Task: estimate the r2SCAN+U result for CoSc2TiO6 (R3).
Answer: rms thermal displacement of Co atoms parallel to c at 298 K 0.082 Å, rms displacement of Co perpendicular to c at 298 K 0.068 Å, rms thermal displacement of Sc atoms parallel to c at 298 K 0.068 Å, rms displacement of Sc perpendicular to c at 298 K 0.066 Å, rms thermal displacement of Ti atoms parallel to c at 298 K 0.064 Å and rms displacement of Ti perpendicular to c at 298 K 0.063 Å

Q: What does DFT (r2SCAN) give for Ba3 Ho1 O9 Ru2 (P63/mmc)?
A: The rms thermal displacement of Ba atoms parallel to c at 298 K is 0.099 Å, the rms displacement of Ba perpendicular to c at 298 K is 0.087 Å, the rms thermal displacement of Ho atoms parallel to c at 298 K is 0.058 Å, the rms displacement of Ho perpendicular to c at 298 K is 0.061 Å, the rms thermal displacement of Ru atoms parallel to c at 298 K is 0.056 Å and the rms displacement of Ru perpendicular to c at 298 K is 0.058 Å.

Q: What does DFT (r2SCAN) give for O-form phosphorus pentoxide?
A: The root-mean-square displacement of phosphorus atoms along a at 298 K is 0.079 Å, the RMS atomic displacement (P, b axis, 298 K) is 0.080 Å, the rms thermal displacement of P atoms parallel to c at 298 K is 0.101 Å, the root-mean-square displacement of oxygen atoms along a at 298 K is 0.111 Å, the RMS atomic displacement (O, b axis, 298 K) is 0.116 Å and the rms thermal displacement of O atoms parallel to c at 298 K is 0.118 Å.

Q: What does DFT (r2SCAN) give for F1 Mo1 O4 Sm1 (P21/c)?
A: The root-mean-square displacement of oxygen atoms along a at 298 K is 0.113 Å, the RMS atomic displacement (O, b axis, 298 K) is 0.109 Å, the rms thermal displacement of O atoms parallel to c at 298 K is 0.109 Å, the root-mean-square displacement of fluorine atoms along a at 298 K is 0.121 Å, the RMS atomic displacement (F, b axis, 298 K) is 0.103 Å and the rms thermal displacement of F atoms parallel to c at 298 K is 0.102 Å.

Q: What does DFT (r2SCAN) give for K2TiF6 (P-3m1)?
A: The rms thermal displacement of K atoms parallel to c at 298 K is 0.151 Å, the rms displacement of K perpendicular to c at 298 K is 0.133 Å, the rms thermal displacement of Ti atoms parallel to c at 298 K is 0.115 Å, the rms displacement of Ti perpendicular to c at 298 K is 0.099 Å, the rms thermal displacement of F atoms parallel to c at 298 K is 0.154 Å and the rms displacement of F perpendicular to c at 298 K is 0.145 Å.

Task: estimate the DFT (r2SCAN) result for As1 Ca1 P1 (Pm).
Answer: root-mean-square displacement of phosphorus atoms along a at 298 K 0.100 Å, RMS atomic displacement (P, b axis, 298 K) 0.086 Å and rms thermal displacement of P atoms parallel to c at 298 K 0.109 Å

Task: estimate the DFT (r2SCAN) result for barringerite (diiron phosphide).
Answer: rms thermal displacement of Fe atoms parallel to c at 298 K 0.069 Å, rms displacement of Fe perpendicular to c at 298 K 0.066 Å, rms thermal displacement of P atoms parallel to c at 298 K 0.066 Å and rms displacement of P perpendicular to c at 298 K 0.066 Å

Task: estimate the DFT (r2SCAN) result for CuSnF6 (P-1).
Answer: root-mean-square displacement of copper atoms along a at 298 K 0.094 Å, RMS atomic displacement (Cu, b axis, 298 K) 0.103 Å, rms thermal displacement of Cu atoms parallel to c at 298 K 0.087 Å, root-mean-square displacement of tin atoms along a at 298 K 0.091 Å, RMS atomic displacement (Sn, b axis, 298 K) 0.098 Å and rms thermal displacement of Sn atoms parallel to c at 298 K 0.085 Å